SnTi₃Ca₄Si₄O₂₀ (space group P-1) was studied in DFT-r2SCAN, where its lattice thermal conductivity along a at 300 K by the Boltzmann equation in r2SCAN equals 2.36 W/(m K), its lattice thermal conductivity along b at 300 K by the Boltzmann equation in r2SCAN equals 2.60 W/(m K), its lattice thermal conductivity along c at 300 K by the Boltzmann equation in r2SCAN equals 2.24 W/(m K), its free path beyond which half of the heat is carried at 300 K by the Boltzmann equation in r2SCAN equals 4.0 nm, its mean lattice thermal conductivity with one isotope of each element at 300 K by the Boltzmann equation in r2SCAN equals 2.36 W/(m K) and its share of the heat-carrying phonons' scattering that is by four-phonon collisions at 300 K by the Boltzmann equation in r2SCAN equals 14.7 %.
rhodium diarsenide (space group P2₁/c) was studied in DFT-r2SCAN, where its lattice thermal conductivity along a at 300 K by the Boltzmann equation in r2SCAN equals 27.23 W/(m K), its lattice thermal conductivity along b at 300 K by the Boltzmann equation in r2SCAN equals 30.57 W/(m K), its lattice thermal conductivity along c at 300 K by the Boltzmann equation in r2SCAN equals 29.48 W/(m K), its free path beyond which half of the heat is carried at 300 K by the Boltzmann equation in r2SCAN equals 80.8 nm, its mean lattice thermal conductivity with one isotope of each element at 300 K by the Boltzmann equation in r2SCAN equals 28.54 W/(m K) and its share of the heat-carrying phonons' scattering that is by four-phonon collisions at 300 K by the Boltzmann equation in r2SCAN equals 4.8 %.
chalcopyrite cadmium silicon diphosphide was studied in r²SCAN+rVV10, where its lattice thermal conductivity along a at 300 K by the Boltzmann equation in r2SCAN equals 13.22 W/(m K), its lattice thermal conductivity along b at 300 K by the Boltzmann equation in r2SCAN equals 13.22 W/(m K), its lattice thermal conductivity along c at 300 K by the Boltzmann equation in r2SCAN equals 12.07 W/(m K), its free path beyond which half of the heat is carried at 300 K by the Boltzmann equation in r2SCAN equals 375.0 nm, its mean lattice thermal conductivity with one isotope of each element at 300 K by the Boltzmann equation in r2SCAN equals 13.21 W/(m K) and its share of the heat-carrying phonons' scattering that is by four-phonon collisions at 300 K by the Boltzmann equation in r2SCAN equals 11.0 %. Measurements on it find a thermal conductivity of 13.6 W/(m K) (chalcopyrite, single crystal).
InGa4As5 (space group Imm2) was studied in r²SCAN+rVV10, where its lattice thermal conductivity along a at 300 K by the Boltzmann equation in r2SCAN equals 24.53 W/(m K), its lattice thermal conductivity along b at 300 K by the Boltzmann equation in r2SCAN equals 17.49 W/(m K), its lattice thermal conductivity along c at 300 K by the Boltzmann equation in r2SCAN equals 20.28 W/(m K), its free path beyond which half of the heat is carried at 300 K by the Boltzmann equation in r2SCAN equals 269.5 nm, its mean lattice thermal conductivity with one isotope of each element at 300 K by the Boltzmann equation in r2SCAN equals 20.95 W/(m K) and its share of the heat-carrying phonons' scattering that is by four-phonon collisions at 300 K by the Boltzmann equation in r2SCAN equals 10.7 %.
Within r²SCAN+rVV10, diantimony tritelluride (space group R-3m) is found to have a lattice thermal conductivity along a at 300 K by the Boltzmann equation in r2SCAN of 2.05 W/(m K), a lattice thermal conductivity along b at 300 K by the Boltzmann equation in r2SCAN of 2.05 W/(m K), a lattice thermal conductivity along c at 300 K by the Boltzmann equation in r2SCAN of 0.71 W/(m K), a free path beyond which half of the heat is carried at 300 K by the Boltzmann equation in r2SCAN of 15.0 nm, a mean lattice thermal conductivity with one isotope of each element at 300 K by the Boltzmann equation in r2SCAN of 1.61 W/(m K) and a share of the heat-carrying phonons' scattering that is by four-phonon collisions at 300 K by the Boltzmann equation in r2SCAN of 9.0 %. In experiments on it, the thermal conductivity is 4 W/(m K) (in the basal plane, bulk, approximate) and the thermal conductivity is 1 W/(m K) (along c, bulk, approximate).
Within DFT-r2SCAN, CuIn3P2Te2 (space group P-4m2) is found to have a lattice thermal conductivity along a at 300 K by the Boltzmann equation in r2SCAN of 12.98 W/(m K), a lattice thermal conductivity along b at 300 K by the Boltzmann equation in r2SCAN of 12.98 W/(m K), a lattice thermal conductivity along c at 300 K by the Boltzmann equation in r2SCAN of 7.83 W/(m K), a free path beyond which half of the heat is carried at 300 K by the Boltzmann equation in r2SCAN of 113.6 nm, a mean lattice thermal conductivity with one isotope of each element at 300 K by the Boltzmann equation in r2SCAN of 11.43 W/(m K) and a share of the heat-carrying phonons' scattering that is by four-phonon collisions at 300 K by the Boltzmann equation in r2SCAN of 18.5 %.
AgGdTe₂ (space group P-42₁m) was studied in DFT-r2SCAN (remark: without scattering by spins), where its lattice thermal conductivity along a at 300 K by the Boltzmann equation in r2SCAN equals 0.97 W/(m K), its lattice thermal conductivity along b at 300 K by the Boltzmann equation in r2SCAN equals 0.97 W/(m K), its lattice thermal conductivity along c at 300 K by the Boltzmann equation in r2SCAN equals 0.99 W/(m K), its mean lattice thermal conductivity with one isotope of each element at 300 K by the Boltzmann equation in r2SCAN equals 0.98 W/(m K) and its lattice thermal conductivity in its best direction at 300 K by the Boltzmann equation in r2SCAN equals 0.99 W/(m K).
Zn₂Hg₂Te₃S (space group C2) was studied in r²SCAN+rVV10, where its lattice thermal conductivity along a at 300 K by the Boltzmann equation in r2SCAN equals 0.69 W/(m K), its lattice thermal conductivity along b at 300 K by the Boltzmann equation in r2SCAN equals 0.60 W/(m K), its lattice thermal conductivity along c at 300 K by the Boltzmann equation in r2SCAN equals 0.79 W/(m K), its free path beyond which half of the heat is carried at 300 K by the Boltzmann equation in r2SCAN equals 10.5 nm, its mean lattice thermal conductivity with one isotope of each element at 300 K by the Boltzmann equation in r2SCAN equals 0.68 W/(m K) and its share of the heat-carrying phonons' scattering that is by four-phonon collisions at 300 K by the Boltzmann equation in r2SCAN equals 31.0 %.